## Ga4 Sc2 Sr1 (space group Immm, No. 71)
r2SCAN meta-GGA results
cell volume per atom: 22.0 Å^3/atom